First-principles data

DFT (r2SCAN) gives Ge1 Ta1 W1 (No. 189) a C11 of 390 GPa, a C12 of 182 GPa, a C13 of 179 GPa, a C33 of 338 GPa and a C44 of 139 GPa.

DFT (r2SCAN) predicts that wurtz-stannite Cu₂MgSiS₄ has a C11 of 125 GPa, a C12 of 62.6 GPa, a C13 of 53.9 GPa, a C22 of 118 GPa, a C23 of 49.2 GPa and a C33 of 147 GPa.